DFT results

Compound  Method  μ* (ħω_ph = 25 meV)
1T-titanium(IV) telluride  a calculation of the electrons' pair interaction (RPA screening on LDA's bands, with Morel-Anderson retardation)  0.12